First-principles data

r2SCAN meta-GGA gives CsCl-type TiCo a Ti spin moment of 0.28 μB and a Co spin moment of 1.42 μB.